Calculated properties

Task: estimate the HSE06 result for KFeTeO6 (space group P312, #149).
Answer: largest unsigned sphere-projected magnetic moment among iron sites 2.73 μ_B

Q: What does HSE06 give for K2SrV3F12 (space group C2/m)?
A: The largest unsigned sphere-projected magnetic moment among vanadium sites is 2.18 μ_B.

Task: estimate the HSE06 result for BaNiCr2O8 (space group R-3, #148).
Answer: largest unsigned sphere-projected magnetic moment among nickel sites 1.71 μ_B

Q: What does HSE06 give for RaSrCo2O6 (space group Amm2, #38)?
A: The largest unsigned sphere-projected magnetic moment among cobalt sites is 0.98 μ_B.

Q: What does HSE06 give for CuCd2(PO4)2 (space group P-1)?
A: The largest unsigned sphere-projected magnetic moment among copper sites is 0.76 μ_B.

Q: What does HSE06 give for alpha-MnTe2O5?
A: The largest unsigned sphere-projected magnetic moment among manganese sites is 4.39 μ_B.

Task: estimate the HSE06 result for Tl6MnCl8 (space group Fm-3m).
Answer: largest unsigned sphere-projected magnetic moment among manganese sites 4.53 μ_B

Q: What does HSE06 give for MgNiCo3O8 (space group R-3m, #166)?
A: The largest unsigned sphere-projected magnetic moment among nickel sites is 1.71 μ_B, the largest unsigned sphere-projected magnetic moment among cobalt sites is 1.09 μ_B and the largest unsigned sphere-projected magnetic moment among oxygen sites is 0.14 μ_B.

Task: estimate the HSE06 result for Ni2InO4 (space group Fd-3m, #227).
Answer: largest unsigned sphere-projected magnetic moment among nickel sites 1.47 μ_B

Task: estimate the HSE06 result for KGeF6 (space group R-3m, #166).
Answer: largest unsigned sphere-projected magnetic moment among fluorine sites 0.16 μ_B

Q: What does HSE06 give for CrO(OH) (space group R3m)?
A: The largest unsigned sphere-projected magnetic moment among chromium sites is 2.45 μ_B.

Task: estimate the HSE06 result for Cs2AgCl2F2 (space group Cmce).
Answer: largest unsigned sphere-projected magnetic moment among silver sites 0.51 μ_B, largest unsigned sphere-projected magnetic moment among chlorine sites 0.11 μ_B and largest unsigned sphere-projected magnetic moment among fluorine sites 0.11 μ_B